DFT results

According to TM, Pd1 Pt1 Sc2 (No. 123) has an atomic volume of 18 Å^3/atom.